DFT results

1. cubic lithium hexafluoroarsenate(V) (LiAsF6) in Fm-3m: WC computed minimum direct energy gap 5.627 eV